Calculated properties

tetragonal ScIn2Sn in P4/mmm, No. 123 | r2SCAN | energy above hull 38 meV/atom | cohesive energy 3.37 eV/atom | states at Fermi level 0.45 per eV per atom | unenhanced Sommerfeld coefficient 4.24 mJ/(mol K²) | density 7.02 g/cm³ | formation energy with spin-orbit coupling -0.346 eV/atom
hexagonal Pt4Sb3As in P-6m2, No. 187 | r2SCAN | energy above hull 83 meV/atom | cohesive energy 4.52 eV/atom | states at Fermi level 0.47 per eV per atom | unenhanced Sommerfeld coefficient 8.80 mJ/(mol K²) | density 12.56 g/cm³ | formation energy with spin-orbit coupling -0.334 eV/atom